Computed values

Within r²SCAN, B1 C1 La1 [P2$_{1}$2$_{1}$2$_{1}$] is found to have an energy above hull (E$_{hull}$) of 0.0 meV atom⁻¹, an E$_{coh}$ of 6.40 eV per atom, a density of states at the Fermi level of 0.31 per eV per atom, a bare linear specific-heat coefficient γ$_{b}$ of 2.19 mJ/(mol K²) and a crystallographic density D$_{x}$ of 5.71 g cm⁻³.
LaCu$_{3}$P$_{2}$ (lanthanum copper phosphide) [C2/m] was studied in r²SCAN, where its energy above hull (E$_{hull}$) equals 4 meV atom⁻¹, its E$_{coh}$ equals 4.43 eV per atom, its density of states at the Fermi level equals 0.13 per eV per atom, its bare linear specific-heat coefficient γ$_{b}$ equals 1.86 mJ/(mol K²) and its crystallographic density D$_{x}$ equals 6.60 g cm⁻³.
Within r²SCAN, intermetallic LaY$_{6}$Ni$_{3}$ [Cmc2$_{1}$] is found to have an energy above hull (E$_{hull}$) of 53 meV atom⁻¹, an E$_{coh}$ of 4.44 eV per atom, a density of states at the Fermi level of 0.77 per eV per atom, a bare linear specific-heat coefficient γ$_{b}$ of 18.1 mJ/(mol K²) and a crystallographic density D$_{x}$ of 5.48 g cm⁻³.
Within r²SCAN, Pd$_{2}$SnSe$_{3}$ (palladium tin selenide) [P$\bar{3}$m1] is found to have an energy above hull (E$_{hull}$) of 52 meV atom⁻¹, an E$_{coh}$ of 3.55 eV per atom, a density of states at the Fermi level of 0.74 per eV per atom, a bare linear specific-heat coefficient γ$_{b}$ of 10.44 mJ/(mol K²), a crystallographic density D$_{x}$ of 7.41 g cm⁻³ and a formation energy per atom including spin-orbit coupling of -0.375 eV per atom.
Within r²SCAN, NiTi$_{2}$S$_{4}$ (nickel titanium sulfide) [Cm] is found to have an energy above hull (E$_{hull}$) of 0.0 meV atom⁻¹, an E$_{coh}$ of 5.03 eV per atom, a density of states at the Fermi level of 0.07 per eV per atom, a bare linear specific-heat coefficient γ$_{b}$ of 1.26 mJ/(mol K²) and a crystallographic density D$_{x}$ of 3.92 g cm⁻³.
Within r²SCAN, intermetallic La$_{3}$Pt$_{8}$Al [R3m] is found to have an energy above hull (E$_{hull}$) of 111 meV atom⁻¹, an E$_{coh}$ of 6.10 eV per atom, a density of states at the Fermi level of 0.62 per eV per atom, a bare linear specific-heat coefficient γ$_{b}$ of 17.5 mJ/(mol K²), a crystallographic density D$_{x}$ of 14.11 g cm⁻³ and a formation energy per atom including spin-orbit coupling of -0.999 eV per atom.
Within r²SCAN, Ba$_{3}$GaSn$_{2}$O$_{9}$ (barium gallium tin oxide) [P$\bar{3}$m1] is found to have an energy above hull (E$_{hull}$) of 78 meV atom⁻¹, an E$_{coh}$ of 5.08 eV per atom, a density of states at the Fermi level of 0.41 per eV per atom, a bare linear specific-heat coefficient γ$_{b}$ of 14.7 mJ/(mol K²), a crystallographic density D$_{x}$ of 6.96 g cm⁻³ and a formation energy per atom including spin-orbit coupling of -2.342 eV per atom.
intermetallic ZrGa$_{2}$ [Imma] was studied in r²SCAN, where its energy above hull (E$_{hull}$) equals 0.0 meV atom⁻¹, its E$_{coh}$ equals 4.43 eV per atom, its density of states at the Fermi level equals 0.15 per eV per atom, its bare linear specific-heat coefficient γ$_{b}$ equals 1.05 mJ/(mol K²) and its crystallographic density D$_{x}$ equals 7.33 g cm⁻³.